GeSi2 (space group P-3m1) by Tersoff (force field) => frequency of the lowest Γ-point optical mode (negative values denote imaginary frequencies) 112.9 cm^-1
half-Heusler HfPtGe by MACE-MPA-0 (machine-learned potential) => frequency of the lowest Γ-point optical mode (negative values denote imaginary frequencies) 155.8 cm^-1